DFT-r2SCAN run on amorphous Ga2O3, interstitial K, mean over sites (remark: the same calculation in HSE06 failed its lab check; a learned potential made the glass; only 1 of 6 sites gave a value) finished: transition level above valence band (+1/0) = 3.16 eV
r2SCAN with HSE06 band edges run on Tl3BS3 (space group P21/m), Tl on S's site, site 2e at 0.33 0.25 0.57 (remark: further charges may be stable) finished: transition level above valence band (+3/+1) = 1.03 eV, transition level below conduction band (+3/+1) = 0.73 eV, transition level above valence band (+1/-1) = 1.53 eV, transition level below conduction band (+1/-1) = 0.23 eV
DFT-HSE06 run on AgInW₂O₈ (space group No. 13), antisite tungsten on the indium sublattice finished: transition level above valence band (+3/+2) = 1.43 eV, transition level below conduction band (+3/+2) = 2.09 eV, transition level above valence band (+2/+1) = 2.08 eV, transition level below conduction band (+2/+1) = 1.44 eV, transition level above valence band (+1/0) = 2.68 eV, transition level below conduction band (+1/0) = 0.84 eV
r2SCAN with HSE06 band edges run on Bi₁₂GeO₂₀ (space group No. 197), hydrogen at an interstitial site finished: transition level above valence band (+1/-1) = 2.90 eV, transition level below conduction band (+1/-1) = 0.73 eV
DD-RSH-CAM run on ScAlCO (space group No. 186), scandium vacancy finished: transition level above valence band (-2/-3) = 1.20 eV, transition level below conduction band (-2/-3) = 1.29 eV
DFT-HSE06 run on PtO₂N₂ (space group No. 166), nitrogen vacancy finished: transition level above valence band (+1/0) = 0.49 eV, transition level below conduction band (+1/0) = 2.86 eV
DD-RSH-CAM run on Cu₂MgSiSe₃S (space group No. 8), sulfur vacancy finished: transition level above valence band (+2/0) = 0.90 eV, transition level below conduction band (+2/0) = 1.96 eV
r2SCAN+rVV10 with HSE06 band edges run on Ag₂SnTe₂Se (space group No. 36), antisite tin on the silver sublattice (remark: further charges may be stable) finished: transition level above valence band (+1/-1) = 0.52 eV, transition level below conduction band (+1/-1) = 0.02 eV
DFT-HSE06 run on AgGaSiSe4 (space group I-4), Ag vacancy finished: transition level above valence band (+1/0) = 0.06 eV, transition level below conduction band (+1/0) = 2.58 eV, transition level above valence band (0/-1) = 0.14 eV, transition level below conduction band (0/-1) = 2.50 eV
r2SCAN with HSE06 band edges run on CsBF₄ (space group No. 62), fluorine self-interstitial finished: transition level above valence band (+1/0) = 0.84 eV, transition level below conduction band (+1/0) = 9.19 eV, transition level above valence band (0/-1) = 3.71 eV, transition level below conduction band (0/-1) = 6.33 eV
DFT-HSE06 run on BaTe₄O₉ (space group No. 15), hydrogen at an interstitial site finished: transition level above valence band (+1/-1) = 2.67 eV, transition level below conduction band (+1/-1) = 1.63 eV
DFT-HSE06 run on amorphous MgAl2O4, interstitial Ag, mean over sites (remark: this method failed its lab check; a learned potential made the glass) finished: transition level above valence band (+2/+1) = 0.29 eV, transition level below conduction band (+2/+1) = 4.88 eV, transition level above valence band (+1/0) = 4.20 eV, transition level below conduction band (+1/0) = 0.97 eV, transition level above valence band (0/-1) = 3.99 eV, transition level below conduction band (0/-1) = 1.19 eV
DFT-HSE06 run on γ-GaSe, fluorine incorporated on the selenium sublattice, site 3a at 0 0 0.29 finished: transition level above valence band (+1/0) = 0.87 eV, transition level below conduction band (+1/0) = 0.96 eV, transition level above valence band (0/-1) = 0.90 eV, transition level below conduction band (0/-1) = 0.93 eV
DFT-HSE06 run on α-Al₂O₃, magnesium–gallium defect pair (Mg_Al–Ga_Al) (remark: some electrons of Ga_Al–Mg_Al(-3) may be the host's own) finished: transition level above valence band (-1/-3) = 7.86 eV, transition level below conduction band (-1/-3) = 0.24 eV
DD-RSH-CAM run on Ca2Al2Sn2O9 (space group Pbcn), Si on Al's site (remark: further charges may be stable) finished: transition level above valence band (+1/-1) = 6.23 eV, transition level below conduction band (+1/-1) = 0.42 eV
DFT-HSE06 run on ordered Hf₀.₇₅Ti₀.₂₅O₂ (space group No. 2), niobium incorporated on the titanium sublattice (remark: further charges may be stable) finished: transition level above valence band (+1/0) = 3.60 eV, transition level below conduction band (+1/0) = 1.07 eV
DFT-HSE06 run on SbO₂F (space group No. 9), antimony vacancy finished: transition level above valence band (0/-1) = 2.51 eV, transition level below conduction band (0/-1) = 0.72 eV, transition level above valence band (-1/-3) = 3.04 eV
DFT-r2SCAN run on rutile SnO₂, oxygen vacancy finished: transition level above valence band (+2/+1) = 1.40 eV, transition level above valence band (+1/0) = 1.52 eV
DD-RSH-CAM run on ordered Hg₀.₅Cd₀.₅Te (space group No. 115), lithium incorporated on the mercury sublattice finished: transition level above valence band (+1/0) = 0.01 eV, transition level below conduction band (+1/0) = 0.95 eV, transition level above valence band (0/-1) = 0.02 eV, transition level below conduction band (0/-1) = 0.94 eV
r2SCAN with HSE06 band edges run on kesterite Ag2ZnGeS4 (space group I-4), Li on Zn's site finished: transition level above valence band (0/-1) = 0.09 eV, transition level below conduction band (0/-1) = 2.07 eV
DFT-HSE06 run on LaZnPO (space group No. 129), phosphorus vacancy (remark: further charges may be stable) finished: transition level above valence band (+1/0) = 1.43 eV, transition level below conduction band (+1/0) = 0.00 eV
r2SCAN+rVV10 with HSE06 band edges run on wurtzite CdTe (space group P63mc), In on Cd's site (remark: further charges may be stable) finished: transition level above valence band (+1/-1) = 1.59 eV, transition level below conduction band (+1/-1) = 0.02 eV
DFT-HSE06 run on TiSi₂O₆ (space group No. 15), niobium incorporated on the titanium sublattice finished: transition level above valence band (+1/0) = 4.22 eV, transition level below conduction band (+1/0) = 1.00 eV, transition level above valence band (0/-1) = 5.08 eV, transition level below conduction band (0/-1) = 0.13 eV
r2SCAN with HSE06 band edges run on 2H-BaNiO₃, antisite barium on the nickel sublattice (remark: further charges may be stable) finished: transition level above valence band (+1/0) = 1.82 eV, transition level below conduction band (+1/0) = 1.43 eV, transition level above valence band (0/-1) = 1.96 eV, transition level below conduction band (0/-1) = 1.29 eV